ScSb (100) [Fm-3m]/YInO3 (10-10) [P6_3cm] interface | r2SCAN+rVV10 | shortest interatomic distance across the interface: 1.91 Å | dipole potential step across the interface: 0.76 eV
PrMg (100) [Pm-3m]/ZrO2 (001) [P4_2/nmc] interface | r2SCAN+rVV10 | shortest interatomic distance across the interface: 2.28 Å | dipole potential step across the interface: -1.24 eV
Zr2InN (0001) [P6_3/mmc]/Si (111) [Fd-3m] interface | r2SCAN+rVV10 | shortest interatomic distance across the interface: 2.62 Å
Fm-3m Pt(111) on R-3c LaAlO3(0001) | r2SCAN+rVV10 | shortest interatomic distance across the interface: 2.09 Å | dipole potential step across the interface: 1.57 eV
I4/mcm Zr2Ni(110) on Pa-3 PdSb2(111) | r2SCAN+rVV10 | shortest interatomic distance across the interface: 2.65 Å | contact potential difference V_CPD: -1.01 eV
PtAl (110) [P2_13]/ZnS (110) [F-43m] interface | r2SCAN+rVV10 | shortest interatomic distance across the interface: 2.26 Å | dipole potential step across the interface: -0.264 eV
ZrH2 (112) [I4/mmm]/Ca2Al2O5 (110) [Ima2] interface | r2SCAN+rVV10 | shortest interatomic distance across the interface: 2.08 Å | dipole potential step across the interface: 2.04 eV
Im-3m Nb(110) on Pn-3m SiC2N4(110) | r2SCAN+rVV10 | shortest interatomic distance across the interface: 2.09 Å | dipole potential step across the interface: 0.42 eV
P-6m2 TaN(10-11) on Pnma SnS(100) | r2SCAN+rVV10 | shortest interatomic distance across the interface: 2.44 Å | dipole potential step across the interface: 0.73 eV
C2/m Ni3Sn4(100) on P63mc AlN(10-10) | r2SCAN+rVV10 | shortest interatomic distance across the interface: 1.89 Å
SiO2 (10-10) [P3_221]/KO (111) [Cmce] interface | r2SCAN+rVV10 | shortest interatomic distance across the interface: 2.55 Å
Pm-3m ErMg(110) on C2/m BiSe2(100) | r2SCAN+rVV10 | shortest interatomic distance across the interface: 2.61 Å | dipole potential step across the interface: -1.69 eV
Fe4N (110) [Pm-3m]/Cu3VS4 (110) [P-43m] interface | r2SCAN+rVV10 | shortest interatomic distance across the interface: 2.21 Å | dipole potential step across the interface: -1.22 eV
Cu2O (110) [Pn-3m]/CdS (110) [F-43m] interface | r2SCAN+rVV10 | shortest interatomic distance across the interface: 2.15 Å
I-42m Cu2CdSiTe4(110) on P3221 SiO2(10-11), fit 2 | r2SCAN+rVV10 | shortest interatomic distance across the interface: 1.68 Å
Fm-3m Cu(110) on I41/a NbO2(100) | r2SCAN+rVV10 | shortest interatomic distance across the interface: 1.91 Å | dipole potential step across the interface: 0.58 eV
TaB2 (0001) [P6/mmm]/BaSi2O5 (100) [Pnma] interface | r2SCAN+rVV10 | shortest interatomic distance across the interface: 3.16 Å | dipole potential step across the interface: 1.33 eV
Fm-3m Au(111) on Pna21 MgGeN2(100) | r2SCAN+rVV10 | shortest interatomic distance across the interface: 2.16 Å | dipole potential step across the interface: 0.754 eV
Ti2AlN (0001) [P6_3/mmc]/CaMg2As2 (10-11) [P-3m1] interface, coincidence cell 2 | r2SCAN+rVV10 | shortest interatomic distance across the interface: 2.50 Å | dipole potential step across the interface: 2.50 eV
NbP (103) [I4_1md]/CdCl2 (0001) [R-3m] interface | r2SCAN+rVV10 | shortest interatomic distance across the interface: 3.46 Å | dipole potential step across the interface: 0.28 eV
Ag (111) [Fm-3m]/Cr2O3 (0001) [R-3c] interface | r2SCAN+rVV10 | shortest interatomic distance across the interface: 2.79 Å | dipole potential step across the interface: 0.956 eV
ZnSb2O6 (101) [P4_2/mnm]/SiO2 (10-10) [P3_221] interface | r2SCAN+rVV10 | shortest interatomic distance across the interface: 1.61 Å
Ru5Si3 (110) [Pbam]/InSb (110) [F-43m] interface | r2SCAN+rVV10 | shortest interatomic distance across the interface: 2.59 Å | dipole potential step across the interface: 0.585 eV
SrSn (010) [Cmcm]/Li2CN2 (101) [I4/mmm] interface | r2SCAN+rVV10 | shortest interatomic distance across the interface: 2.75 Å | dipole potential step across the interface: 1.35 eV
ScAl3 (111) [Pm-3m]/Ag2BaGeS4 (001) [I-42m] interface | r2SCAN+rVV10 | shortest interatomic distance across the interface: 2.29 Å | dipole potential step across the interface: -0.358 eV
TiAl3 (112) [I4/mmm]/HfO2 (210) [Pca2_1] interface | r2SCAN+rVV10 | shortest interatomic distance across the interface: 1.93 Å | dipole potential step across the interface: 0.490 eV
InGaP2 (001) [P-4m2] [zincblende (100)]/PtP2 (100) [Pa-3] interface | r2SCAN+rVV10 | shortest interatomic distance across the interface: 2.22 Å
CuS (0001) [P6_3/mmc]/WB (001) [I4_1/amd] interface | r2SCAN+rVV10 | shortest interatomic distance across the interface: 2.01 Å
Ta2C (01-11) [P-3m1]/KLuS2 (10-14) [R-3m] interface | r2SCAN+rVV10 | shortest interatomic distance across the interface: 2.59 Å | dipole potential step across the interface: 1.70 eV
Au (111) [Fm-3m]/Y3TaO7 (110) [C222_1] interface | r2SCAN+rVV10 | shortest interatomic distance across the interface: 2.33 Å | dipole potential step across the interface: 1.19 eV
Fddd TiGe2(111) on P42/mcm AgTaF6(001) | r2SCAN+rVV10 | shortest interatomic distance across the interface: 2.47 Å | dipole potential step across the interface: -0.95 eV
PrHg (110) [Pm-3m]/BAs (110) [F-43m] interface | r2SCAN+rVV10 | shortest interatomic distance across the interface: 2.56 Å | dipole potential step across the interface: -1.76 eV